CuW (No. 194); r²SCAN; density 13.69 g/cm³; mean distance to the nearest neighbour 2.476 Å; lattice constant a 3.753 Å; lattice constant c 4.919 Å; mean distance from the W site to its 6 nearest neighbours 2.491 Å
CoNbO4 (No. 12); r2SCAN+rVV10; density 5.13 g/cm³; energy above competing phases 54 meV/atom; cohesive energy 6.09 eV/atom
In2SbTe (I41/amd); r2SCAN+rVV10; density 6.98 g/cm³; energy above competing phases 61 meV/atom; cohesive energy 2.91 eV/atom; states at Fermi level 0.26 per eV per atom
Ga2SSb2 (No. 166); rev-vdW-DF2; density 4.49 g/cm³; energy above competing phases 262 meV/atom; states at Fermi level 0.08 per eV per atom
MgZn3F8 (Immm); r²SCAN; density 4.535 g/cm³; mean distance to the nearest neighbour 2.000 Å; lattice constant a 6.216 Å; lattice constant b 6.619 Å; lattice constant c 6.629 Å; mean distance from the Zn site to its 6 nearest neighbours 2.031 Å
PrGeO (R-3m); r²SCAN; density 6.30 g/cm³; energy above competing phases -51 meV/atom
GeNi2Sc2Te (No. 122); r²SCAN; density 6.39 g/cm³; energy above competing phases 21 meV/atom; cohesive energy 4.82 eV/atom
AgSnF5·H2O (No. 7); r²SCAN; density 4.56 g/cm³; energy above competing phases 6 meV/atom; cohesive energy 3.72 eV/atom